Computed values

When TiCrH4 [P4/mmm] is calculated with r2SCAN, the density is 4.13 g/cm³, the energy above competing phases is 0 meV/atom, the cohesive energy is 3.20 eV/atom and the states at Fermi level is 0.24 per eV per atom.
We ran PBEsol on NaTl-type lithium aluminide (-1% biaxial strain in the (001) plane) and found that its density is 1.800 g/cm³, its mean distance to the nearest neighbour is 2.729 Å, its shortest distance from Al to its first shell of neighbours is 2.729 Å, its longest distance from Al to its first shell of neighbours is 2.729 Å and its strain normal to the (001) plane is 1.175 %. Measurements on unstrained LiAl (δ, cubic, Fd-3m) find a density of 1.725 g/cm³.